Computed values

At the AM05 level, NiCuNbTa (P4mm) shows a unit-cell volume of 57.35 Å³ and a number of atoms in the cell of 4.

According to DFT (PBEsol), Hf<sub>3</sub>CN<sub>2</sub> (P-3m1) has a cell volume V (Z = 1) of 70.10 Å³ and a volume per atom of 11.68 Å³.

At the DFT (PBE) level, TiMg (Pm-3m) shows a unit-cell volume (Z = 1) of 37.85 Å³.

According to DFT (PBE), Fe<sub>8</sub>SmEr<sub>3</sub>As<sub>8</sub> (P4/mmm) has a volume of the conventional unit cell of 316.4 Å³, a number of formula units Z of 1 and a volume per atom of 15.82 Å³.

According to DFT (PBEsol), SnAu<sub>3</sub>Sc<sub>4</sub> (C2/m) has a cell volume V (Z = 2) of 314.3 Å³.

According to r²SCAN-L, AlIn<sub>2</sub>NSb<sub>2</sub> (P3m1) has a cell volume of 156.7 Å³ and a number of atoms in the cell of 6.

At the SevenNet-0 (machine-learned potential) level, MnPtPdNi5 (Pmmm) shows a unit cell volume (Z = 1) of 98.56 Å³ and a volume per atom of 12.32 Å³.

According to MACE-MPA-0 (machine-learned potential), α-ferrous sulfate has a unit cell volume (Z = 4) of 295.4 Å³ and a volume per atom of 12.31 Å³.